First-principles data

compound, symmetry, case, functional, result, measured
TiMnRhGe, F-43m, at 600 K, r2SCAN meta-GGA, frequency below which heat is carried in 100 nm grains (50%) 127 cm-1; frequency below which heat is carried in 100 nm grains (90%) 249 cm-1, -
ScTe, "P-6m2, hexagonal", -, r2SCAN+rVV10, absorption of a small sphere in water (400 to 700 nm) 11 μm²/μm³; absorption of a small sphere in water (700 to 1350 nm) 5.6 μm²/μm³, -
ThSe2(001) (Pnma) on a Nb2O5(111) (C2/c) substrate, -, -, r2SCAN+rVV10 with HSE06 band edges, valence offset (film less substrate) 3.59 eV; conduction offset (film less substrate) 0.530 eV, -
AcBaF5, "C2/c, monoclinic", -, r2SCAN meta-GGA, nearest neighbours (Ac–F) 2.48 Å; nearest neighbours (Ba–F) 2.70 Å, -
Cu7Ag, Fmmm, -, r2SCAN meta-GGA, resistivity times mean free path along worst axis 8.00 ×10⁻¹⁶ Ω m², -
AsCa3P2S3Y3, "Cm, monoclinic", -, HSE06 hybrid DFT, volume 23.6 Å³/atom, -
CdSe, "R3m, rhombohedral", -, HSE06 hybrid DFT, calculated band gap 1.55 eV, "CdSe (wurtzite, P63mc): band gap = 1.73 eV"
MgI2/MoSeTe heterobilayer, -, -, r2SCAN+rVV10 with HSE06 band edges, electron barrier from the lower sheet into the upper 0.857 eV, -
AsNaSr, "P-62m, hexagonal", -, HSE06 + spin-orbit coupling, "undoped conductivity over relaxation time (a, 900 K) 0.00023 ×10¹⁸ per Ω m s; undoped conductivity over relaxation time (c, 900 K) 0.00032 ×10¹⁸ per Ω m s", -
LaBiAl2O6, Imm2, at 300 K, r2SCAN meta-GGA, median free path (heat carriers) 4.0 nm; median speed (heat carriers) 3.0 km/s; median lifetime (heat carriers) 2.6 ps, -
CaO4Sr, "C2/m, monoclinic", -, r2SCAN meta-GGA, bulk modulus 80 GPa, -
YCu4Si3, P4/mmm, -, isotropic Eliashberg theory in r2SCAN, "superconducting temperature by isotropic Eliashberg theory in r2SCAN, with any correction for spin-orbit coupling 0.0 K", -